DFT results

NiPtZn (Cm) | r2SCAN | magnetization: 0.19 T | spin polarization at the Fermi level: -42 %
Eu₂(SO₄)₃ (R3̄c) | r2SCAN | magnetization: 0.45 T
La₃ZnIn (Cmcm) | r2SCAN | magnetization: 0.10 T | spin polarization at the Fermi level: 25 %
CeEu₂Si₄ (Immm) | r2SCAN | magnetization: 1.00 T
MgCo₄In (F4̄3m) | r2SCAN | magnetization: 1.00 T | spin polarization at the Fermi level: -51 %
Sr2La3Co4FeO15 (R3m) | r2SCAN+U | magnetization: 0.45 T | spin polarization at the Fermi level: 100 %
FeCu₄ZnAl₂ (P4/mmm) | r2SCAN | magnetization: 0.33 T | spin polarization at the Fermi level: 4 %
Cs2KCeF6 (Fm-3m) | r2SCAN+U | magnetization: 0.052 T
FeNiAu (Imm2) | r2SCAN | magnetization: 1.13 T | spin polarization at the Fermi level: -46 %
MgCoRh₂ (P4/mmm) | r2SCAN | magnetization: 0.80 T | spin polarization at the Fermi level: -70 %
KNaNp₂Br₈ (P1̄) | r2SCAN+U | magnetization: 0.21 T
Ba₂HfRuO₆ (Fm3̄m) | r2SCAN | magnetization: 0.17 T | spin polarization at the Fermi level: -100 %
RaEuFe₂O₅ (I4/mmm) | r2SCAN+U | magnetization: 0.043 T | spin polarization at the Fermi level: -4 %
BaMn₃Ge₂ (P6₃/mmc) | r2SCAN | magnetization: 0.33 T | spin polarization at the Fermi level: 13 %
Sc4MnRh5 (P4/mmm) | r2SCAN | magnetization: 0.34 T | spin polarization at the Fermi level: 12 %
NaLi₂Np₃Se₆ (C2/m) | r2SCAN | magnetization: 0.15 T
Cs₄UCl₇ (C2/m) | r2SCAN+U | magnetization: 0.073 T
LaCeCd2As2O2 (P4mm) | r2SCAN | magnetization: 0.071 T
CsZn2UCl8 (R-3) | r2SCAN+U | magnetization: 0.099 T
Cr₅Te₆ (P3̄1c) | r2SCAN | magnetization: 0.77 T | spin polarization at the Fermi level: 100 %
La₄Mg (I4/mmm) | r2SCAN | magnetization: 0.043 T | spin polarization at the Fermi level: 13 %
V₁₂Si₃P (Pmmm) | r2SCAN | magnetization: 0.10 T | spin polarization at the Fermi level: -28 %
Sr₂UNpS₆ (P2₁/c) | r2SCAN+rVV10 | magnetization: 0.22 T
Li₄Pu₃SbS₈ (R3̄m) | r2SCAN | magnetization: 0.51 T